DFT results

## β-Ga2O3 (C2/m), C on O's site next to N on O's site
HSE results
remark: shallow levels aren't counted
minimum stable defect charge q: -1 e

## CaF2 (Fm-3m, no. 225), complex formed by a calcium-site vacancy and lanthanum substituting for calcium (VCa–LaCa)
HSE results
remark: shallow levels aren't counted
minimum stable defect charge q: -1 e

## monoclinic HfO2, complex formed by titanium substituting for hafnium and silicon substituting for hafnium (TiHf–SiHf)
HSE results
remark: Si_Hf–Ti_Hf(-4) may not be converged; shallow levels aren't counted
minimum stable defect charge q: -4 e

## beta-Si3N4, complex formed by germanium substituting for silicon and aluminum substituting for silicon (GeSi–AlSi)
HSE results
remark: Al_Si–Ge_Si(-3) has rearranged away from the named sites; some electrons of Al_Si–Ge_Si(-3) may be the host's own; shallow levels aren't counted
minimum stable defect charge q: -3 e

## rutile GeO2 (P42/mnm), vacancy of O next to interstitial H
HSE results
remark: the atom fills the vacancy; shallow levels aren't counted
minimum stable defect charge q: 1 e